Crystal; Symmetry; Case; Theory; Remark; Result
HfRh5Zn2; I4/mmm; -; r²SCAN; -; "volume-normalized absorption cross section of a small nanosphere in water (400–700 nm) 11 μm²/μm³; volume-normalized absorption cross section of a small nanosphere in water (700–1350 nm) 3.4 μm²/μm³"
RuRh2Pt6; C2/m; (100) surface plane, d_slab = 8.2 Å; r²SCAN; -; γ_surf 2.28 J m-2
amorphous indium-gallium-zinc-oxygen (14.3 at.% In, 14.3 at.% Ga, 14.3 at.% Zn and 57.1 at.% O); -; tantalum incorporated on the gallium site, average over sites, Fermi level at the valence band maximum, μ_Ta from bcc Ta and μ_Ga from alpha-Ga; r²SCAN; "the same calculation in HSE06 failed its lab check; a learned potential made the glass"; "ΔH_f of the defect, charge state +2 -5.82 eV; ΔH_f of the defect, charge state 0 -1.51 eV"
schafarzikite-type ZnSb2O4; -; -; r²SCAN; -; "combined compliance S11 + S12 (0 K) 11.2 1/TPa; elastic compliance S13 at 0 K -3.04 1/TPa; elastic compliance S33 at 0 K 9.26 1/TPa"
Rh2Pt; Pnma; -; DFT-LDA; -; average DOS within approximately ±0.4 eV of the Fermi level 1.563 states/eV per atom
Ta3GeC2; P63/mmc; -; r²SCAN; -; electronic density of states N(E_F) with SO coupling 0.35 per eV per atom
ZrWO2N2; P21; -; r²SCAN; -; bulk modulus 207 GPa
kieserite-type MnSeO4·H2O; -; -; HSE; -; computed smallest valence-to-conduction band separation at the same k-point 3.94 eV